We ran r²SCAN on triclinic strontium iron oxide Sr2Fe3O8 (No. 2) and found that its magnetic moment per formula unit is 0.00 μB.